First-principles data

PET-OMAD-S (machine-learned potential) gives tetragonal Pt₅Au (#123) a unit cell volume of 91.84 Å³ and a number of formula units Z of 1.